Simulation summary

compound & symmetry & case & functional & minimum optical phonon frequency ω_min at the Γ point (imaginary modes negative) [cm⁻¹] \\
\hline
tetragonal Hf1 Mo1 Rh1 Zr1 & P4mm, No. 99 & - & PET-OMat-S (machine-learned potential) & 89.39 \\
monoclinic Mg1 S4 Te2 Zn5 & Cm, No. 8 & - & HSE & 46.60 \\
beta-magnesium silver antimonide & P4/nmm, No. 129 & under biaxial strain of +2.25% in the (100) plane & r²SCAN & 30.00 \\
NaSnCl3 & Pm & - & SevenNet-l3i5 (machine-learned potential) & -47.95 \\
tetragonal Al2 W1 Zn1 & I-4m2, No. 119 & under biaxial strain of +2% in the (001) plane & GGA-PBEsol & 136.7 \\
monoclinic Cd1 Cu1 In1 S3 & Cm, No. 8 & - & GGA-PBEsol & 54.49 \\
monoclinic Br1 Mg1 Sb1 Te2 & C2/m, No. 12 & in the MgSbSe₂Br lattice & HSE & 40.31 \\
tetragonal Br1 I1 O2 Y2 & P4mm, No. 99 & - & HSE06+D3 & 55.07 \\
tetragonal Cl5 Cs2 O1 W1 & I4mm, No. 107 & - & GGA-PBEsol & 24.70 \\
Au4AgIn & C2/m & +1.6% uniaxial strain along [001], other dimensions held & HSE & 37.42 \\
cubic Ag1 Co7 & Fm-3m, No. 225 & - & r²SCAN & 92.58 \\
ScGeSbTe4 & R3m & +3% biaxial strain in the (0001) plane & rVV10 & 32.96 \\